First-principles data

trigonal MgTe5Zn4 (P3m1), B interstitial by r2SCAN+rVV10 (remark: with the framework broken) → E_bind (single B interstitial) -3.89 eV